compound & symmetry & functional & result \\
\hline
GaNi2Ti2 & No. 71 & r²SCAN & volume 14 Å3/atom \\
Ba2NiPt & No. 160 & r2SCAN+rVV10 & ω_p 2.35 eV; root-mean-square Fermi velocity 3.99 ×10⁵ m/s; ρ_0λ product 39.0 ×10⁻¹⁶ Ω m²; minimum plasma frequency 2.25 eV; ω_p,max 2.53 eV; resistivity × MFP along the best axis 38.7 ×10⁻¹⁶ Ω m² \\